{"formula": "chalcopyrite AgAlTe₂(101) with a B2 PrMg(110) overlayer", "xc": "r2SCAN+rVV10", "smallest cross-interface atomic separation [Å]": 2.62, "interface dipole potential [eV]": -0.642}